Computed values

BaS3 (P-421m, no. 113), element: Ba / r2SCAN, harmonic / ratio of the lowest phonon gap's upper edge to its lower (1 if there is no gap) by r2SCAN 1.04 / zero-point energy by r2SCAN 35.2 meV per atom / vibrational entropy at 298 K by r2SCAN 136.4 J/(mol K) / mean frequency of Ba's vibrations by r2SCAN 79 cm⁻¹ / mean force constant of Ba by r2SCAN 60 N/m / root-mean-square displacement of Ba along one axis at 0 K by r2SCAN 0.0423 Å